Computed values

Crystal & Space group & Theory & Result \\
\hline
NaLaZr2O6 & I-42m & SevenNet-0 (machine-learned potential) & unit cell volume 279.6 Å³; number of formula units Z 2 \\
tetragonal zirconium germanate (ZrGeO₄) & I4̄m2 & GGA-PBEsol & unit cell volume (Z = 2) 149.2 Å³ \\
tetragonal AuLa₃Zn₂ & P4/mmm & r²SCAN & unit cell volume (Z = 1) 159.2 Å³ \\
tetragonal CsRb₃S₂ & P4̄m2 & GGA-PBEsol & unit cell volume 234.8 Å³; number of formula units Z 1 \\
triclinic CuPdS₆ & P1̄ & r²SCAN+rVV10 & volume of the conventional unit cell (Z = 1) 156.0 Å³ \\
Li2CoSi3 & R-3m & r²SCAN & volume of the conventional unit cell (hexagonal axes) 236.3 Å³; number of formula units Z 3 \\
Ba3TiO5 & I4/mcm & GGA-PBEsol & volume of the conventional unit cell 623.9 Å³; number of formula units Z 4; volume per atom 17.33 Å³ \\
orthorhombic lithium metasilicate (Li₂SiO₃) & Cmc2₁ & MACE-MPA-0 (a learned potential that was trained on PBE), at its own relaxed structure and not DFT's & unit cell volume 245.8 Å³; number of atoms in the cell 24 \\
orthorhombic ClCsO₂ & Cmcm & PET-MAD-S 1.6 (machine-learned potential) & unit cell volume (Z = 4) 362.6 Å³; volume per atom 22.67 Å³ \\
rhombohedral Cd₂SSe & R3̄m & PET-OMat-S (machine-learned potential) & unit-cell volume (hexagonal axes) 267.2 Å³; number of formula units Z 3; volume per atom 22.27 Å³ \\
cubic HSnTi₃ & Pm3̄m & r²SCAN+SOC & unit-cell volume 72.04 Å³; number of atoms in the cell 5 \\
monoclinic Ag₅Ba₂SSbSe₅ & Cm & GGA-PBEsol & cell volume V 681.0 Å³; number of atoms in the cell 28 \\
orthorhombic tin dioxide (SnO₂) & Imma & PET-OMAD-S (machine-learned potential) & unit cell volume (24 atoms) 519.7 Å³ \\
hexagonal C₂MgSbV₄ & P6̄m2 & r²SCAN & volume of the unit cell (Z = 1) 108.7 Å³ \\
TaCu2Al & P63/mmc & PET-OMat-S (machine-learned potential) & volume of the unit cell 114.9 Å³; number of atoms in the cell 8 \\
trigonal F₆SnTl₂ & P3̄m1 & r²SCAN+rVV10 & cell volume 146.4 Å³; number of atoms in the cell 9; volume per atom 16.27 Å³ \\